{"formula": "orthorhombic MnInSi", "sg": "Pnma", "xc": "MACE-MPA-0 (machine-learned potential)", "remark": "doubtful: it relaxed to a cell whose proportions differ from the given one's by over 8%", "volume of the conventional unit cell [Å³]": 201.5, "number of atoms in the cell": 12}
{"formula": "orthorhombic WMoSi4", "sg": "Cmmm", "xc": "GGA-PBEsol", "unit cell volume (12 atoms) [Å³]": 160.4}
{"formula": "Pb2BiNbO6", "sg": "P4/mmm", "xc": "MACE-MPA-0 (machine-learned potential)", "unit cell volume [Å³]": 156.7, "number of formula units Z": 1, "volume per atom [Å³]": 15.67}
{"formula": "tetragonal HfTi3Mn2", "sg": "P4/mmm", "xc": "BEEF-vdW", "unit cell volume [Å³]": 92.37, "number of formula units Z": 1}
{"formula": "orthorhombic Al2Ga2SbAs3", "sg": "Cmm2", "xc": "GGA-PBE", "volume of the unit cell [Å³]": 404.4, "number of atoms in the cell": 16, "volume per atom [Å³]": 25.27}
{"formula": "rhombohedral PbGeO3 (lead metagermanate)", "sg": "R-3", "xc": "vdW-DF3-opt2", "unit cell volume (hexagonal axes) [Å³]": 462.3, "number of formula units Z": 6}
{"formula": "tetragonal MnFe2Co3", "sg": "P4/mmm", "xc": "GGA-PBEsol", "conventional cell volume [Å³]": 66.76, "number of atoms in the cell": 6, "volume per atom [Å³]": 11.13}
{"formula": "orthorhombic Co2CuAl", "sg": "Fmmm", "xc": "r2SCAN meta-GGA", "cell volume (Z = 4) [Å³]": 188.2, "volume per atom [Å³]": 11.76}
{"formula": "tetragonal CsBa2Cr2F11", "sg": "I4/mmm", "xc": "r2SCAN+U", "volume of the conventional unit cell [Å³]": 551.4, "number of formula units Z": 2, "volume per atom [Å³]": 17.23}
{"formula": "Al2O3", "sg": "P3121", "xc": "GGA-PBE", "unit cell volume [Å³]": 186.7, "number of formula units Z": 3, "volume per atom [Å³]": 12.45}
{"formula": "orthorhombic Mg3RuPd2InGa2", "sg": "Amm2", "xc": "HISS", "unit cell volume (18 atoms) [Å³]": 304.2, "volume per atom [Å³]": 16.90}
{"formula": "chalcopyrite ZnGeSb2", "xc": "r2SCAN+rVV10", "unit cell volume (16 atoms) [Å³]": 448.8}
{"formula": "tetragonal Zr2Cu2GeSiP2", "sg": "P-4m2", "xc": "PET-MAD-S 1.6 (machine-learned potential)", "conventional cell volume [Å³]": 123.8, "number of formula units Z": 1}
{"formula": "monoclinic Sc6Zn6SnGe2", "sg": "C2/m", "xc": "SevenNet-l3i5 (machine-learned potential)", "cell volume [Å³]": 541.9, "number of formula units Z": 2, "volume per atom [Å³]": 18.06}
{"formula": "trigonal Si2O3Cl2", "sg": "P321", "xc": "optB86b-vdW", "unit cell volume (Z = 1) [Å³]": 160.7}
{"formula": "tetragonal Ba2Mg17Co4", "sg": "I-42m", "xc": "GGA-PBE", "volume of the conventional unit cell [Å³]": 992.2, "number of atoms in the cell": 46, "volume per atom [Å³]": 21.57}
{"formula": "AgInTe2", "sg": "P4/mmm", "xc": "GGA-PBEsol", "volume of the conventional unit cell [Å³]": 104.2, "number of atoms in the cell": 4, "volume per atom [Å³]": 26.05}
{"formula": "orthorhombic Y2Ni2Ga", "sg": "Immm", "xc": "r2SCAN meta-GGA", "unit-cell volume (Z = 2) [Å³]": 183.5}
{"formula": "trigonal Nd2O2S (neodymium oxysulphide)", "sg": "P-3m1", "xc": "SevenNet-0 (machine-learned potential)", "volume of the unit cell [Å³]": 94.10, "number of formula units Z": 1, "volume per atom [Å³]": 18.82}
{"formula": "tetragonal W3AlSi", "sg": "P4/nmm", "xc": "r2SCAN meta-GGA", "volume of the unit cell [Å³]": 149.2, "number of formula units Z": 2}
{"formula": "cubic VCu7", "sg": "Fm-3m", "xc": "HSE06 hybrid DFT", "conventional cell volume (Z = 4) [Å³]": 403.2, "volume per atom [Å³]": 12.60}
{"formula": "hexagonal Sc3Pt2Sn3", "sg": "P-62m", "xc": "PET-OMat-S (machine-learned potential)", "cell volume V (Z = 1) [Å³]": 166.7, "volume per atom [Å³]": 20.83}
{"formula": "cubic ZrCu2Zn", "sg": "Fm-3m", "xc": "DFT-LDA", "unit cell volume [Å³]": 221.8, "number of atoms in the cell": 16, "volume per atom [Å³]": 13.86}
{"formula": "tetragonal MgCd2Te3", "sg": "I-4m2", "xc": "PBE+D3", "unit cell volume (12 atoms) [Å³]": 418.4}
{"formula": "cubic NbTiMo2", "sg": "F-43m", "xc": "PET-OMAD-S (machine-learned potential)", "cell volume V (16 atoms) [Å³]": 252.3}
{"formula": "orthorhombic TaNbS5", "sg": "Pmm2", "xc": "GGA-PBE", "cell volume (14 atoms) [Å³]": 320.6}
{"formula": "Bi3Pb", "sg": "Cm", "xc": "PET-OMat-S (machine-learned potential)", "volume of the unit cell [Å³]": 284.7, "number of formula units Z": 2, "volume per atom [Å³]": 35.59}
{"formula": "MgCdTe2", "sg": "R3m", "xc": "PET-OMat-S (machine-learned potential)", "unit-cell volume (hexagonal axes) [Å³]": 425.1, "number of formula units Z": 3}
{"formula": "rhombohedral Ta5Si", "sg": "R-3m", "xc": "vdW-DF2", "volume of the unit cell (hexagonal axes, Z = 3) [Å³]": 337.0}
{"formula": "cubic Ta3MnFe4Sb4", "sg": "P-43m", "xc": "r2SCAN meta-GGA", "cell volume (12 atoms) [Å³]": 207.2}
{"formula": "Ba3Sr2Ge3", "sg": "I-42m", "xc": "r2SCAN meta-GGA", "unit cell volume [Å³]": 1151, "number of atoms in the cell": 32}
{"formula": "hexagonal Ba9Te2SeC9", "sg": "P-62m", "xc": "SevenNet-l3i5 (machine-learned potential)", "unit cell volume (21 atoms) [Å³]": 608.0}